orthorhombic Sr₄AuGa₃ (Pmm2, #25) by r2SCAN => energy above hull 46 meV/atom, cohesive energy 2.93 eV/atom, states at Fermi level 0.79 per eV per atom, unenhanced Sommerfeld coefficient 14.88 mJ/(mol K²), density 5.10 g/cm³, formation energy with spin-orbit coupling -0.542 eV/atom
monoclinic La₄IrAu₂ (C2/m, #12) by r2SCAN => energy above hull 60 meV/atom, cohesive energy 5.00 eV/atom, states at Fermi level 0.88 per eV per atom, unenhanced Sommerfeld coefficient 14.56 mJ/(mol K²), density 8.86 g/cm³, formation energy with spin-orbit coupling -0.757 eV/atom
monoclinic BaCu₆Te₆Se (P2, #3) by r2SCAN => energy above hull 39 meV/atom, cohesive energy 3.35 eV/atom, states at Fermi level 0.03 per eV per atom, unenhanced Sommerfeld coefficient 0.8 mJ/(mol K²), density 6.64 g/cm³, formation energy with spin-orbit coupling -0.374 eV/atom
cubic CaIr₄As₁₂ (Im3̄, #204) by r2SCAN => energy above hull 76 meV/atom, cohesive energy 4.35 eV/atom, states at Fermi level 0.29 per eV per atom, unenhanced Sommerfeld coefficient 11.6 mJ/(mol K²), density 8.92 g/cm³, formation energy with spin-orbit coupling -0.518 eV/atom
rhombohedral K₄CaPu₃O₈ (R3̄m, #166) by r2SCAN => energy above hull 0.0 meV/atom, cohesive energy 5.11 eV/atom, states at Fermi level 0.46 per eV per atom, unenhanced Sommerfeld coefficient 17.3 mJ/(mol K²), density 6.50 g/cm³, formation energy with spin-orbit coupling -2.739 eV/atom
tetragonal Hf₂TiRh₉ (P4/mmm, #123) by r2SCAN => energy above hull 2 meV/atom, cohesive energy 6.27 eV/atom, states at Fermi level 0.84 per eV per atom, unenhanced Sommerfeld coefficient 23.6 mJ/(mol K²), density 12.57 g/cm³, formation energy with spin-orbit coupling -0.740 eV/atom
Ba6Ga5N (R-3c) by r2SCAN => energy above hull 0.0 meV/atom, cohesive energy 3.17 eV/atom, states at Fermi level 0.55 per eV per atom, unenhanced Sommerfeld coefficient 15.5 mJ/(mol K²), density 5.21 g/cm³; vs experimental value: density 5.21 g/cm³ (trigonal, calculated from X-ray cell)
orthorhombic Ca₂Ir₂In (Immm, #71) by r2SCAN => energy above hull 12 meV/atom, cohesive energy 4.71 eV/atom, states at Fermi level 0.36 per eV per atom, unenhanced Sommerfeld coefficient 4.25 mJ/(mol K²), density 8.75 g/cm³, formation energy with spin-orbit coupling -0.536 eV/atom
tetragonal MoMnIr₂ (P4/mmm, #123) by r2SCAN => energy above hull 128 meV/atom, cohesive energy 6.05 eV/atom, states at Fermi level 0.61 per eV per atom, unenhanced Sommerfeld coefficient 5.76 mJ/(mol K²), density 15.76 g/cm³, formation energy with spin-orbit coupling -0.279 eV/atom
Sc4Co3Cu (P4/mmm) by r2SCAN => energy above hull 0.0 meV/atom, cohesive energy 4.57 eV/atom, states at Fermi level 0.46 per eV per atom, unenhanced Sommerfeld coefficient 8.64 mJ/(mol K²), density 5.47 g/cm³
TiNbGeC (P-6m2) by r2SCAN => energy above hull 31 meV/atom, cohesive energy 6.39 eV/atom, states at Fermi level 0.62 per eV per atom, unenhanced Sommerfeld coefficient 5.80 mJ/(mol K²), density 6.79 g/cm³
monoclinic Pt₃Sn₄ (C2/m, #12) by r2SCAN => energy above hull 69 meV/atom, cohesive energy 4.77 eV/atom, states at Fermi level 0.30 per eV per atom, unenhanced Sommerfeld coefficient 4.97 mJ/(mol K²), density 12.02 g/cm³, formation energy with spin-orbit coupling -0.438 eV/atom